DFT results

formula; symmetry; method; result
Na₂Li; No. 140; optB88-vdW; density of states within about 0.2 eV of the Fermi level 0.470 states/eV per atom
Ag2Cd; R-3m; PBEsol; "density of states within about 0.2 eV of the Fermi level 0.269 states/eV per atom; Drude plasma energy (mean over directions) 8.133 eV; Drude plasma energy (in the basal plane) 7.897 eV; Drude plasma energy (along c) 8.587 eV; resistivity times mean free path, ρλ (mean over directions) 10.15 10⁻¹⁶ Ω m²; resistivity times mean free path, ρλ (in the basal plane) 10.42 10⁻¹⁶ Ω m²"
Ru₃Ag; No. 123; PBE; density of states within about 0.2 eV of the Fermi level 1.285 states/eV per atom
A15 Nb3Sn; Pm-3n; PBE; density of states within about 0.2 eV of the Fermi level 1.475 states/eV per atom